* FeₓMn₁₋ₓAl₆ (x = 0.75) in Cmcm, substitutionally disordered alloy: r2SCAN meta-GGA mean magnitude of m_s(Fe) inside atomic spheres 0.17 μB, mean magnitude of m_s(Mn) inside atomic spheres 1.01 μB